Calculated properties

monoclinic Ti8C2N3 [C2/m, monoclinic] | r²SCAN+DMFT at 600 K with no U on the anions | ratio of DMFT to DFT optical spectral weight up to 0.5 eV 96 % | DMFT luminous transmittance of a 10 nm thick metallic film 27 % | share of incident solar energy absorbed by a flat surface in DMFT 46 % | DMFT absorption coefficient at 5000 nm 26.8 per μm | DMFT reflectance at 5000 nm 85 % | calculated paramagnetic-state gap in the dynamical mean-field theory calculation of optical properties 0.0 eV
lithiated spinel LiTiO2 | r²SCAN+DMFT at 600 K with no U on the anions | ratio of DMFT to DFT optical spectral weight up to 0.5 eV 80 % | DMFT luminous transmittance of a 10 nm thick film 93 % | DMFT-calculated solar-weighted absorptance of the optically smooth metal 62 % | DMFT absorption coefficient at 633 nm 11.0 per μm | DMFT reflectance at 633 nm 10 % | calculated paramagnetic-state gap in the dynamical mean-field theory calculation of optical properties 0.0 eV